| Crystal | Symmetry | Theory | Remark | Mixing energy relative to Cu2MnGeSe4 and Au2MnGeSe4 in the I-42m structure [meV atom⁻¹] |
|---|---|---|---|---|
| CuAuMnGeSe4 | I-4 | PBEsol | doubtful: the cell and its end members may not have kept one structure | -0.951 |